Formula & Space group & Theory & Result \\
\hline
rhombohedral Co3CrZr2 & R-3m & DFT (r2SCAN) & product of resistivity and electron mean free path along the least favourable axis 15.0 ×10⁻¹⁶ Ω m²; current spin polarisation P 17 % \\
VAl13 & C2/m & DFT (r2SCAN) & product of resistivity and electron mean free path along the least favourable axis 22.3 ×10⁻¹⁶ Ω m² \\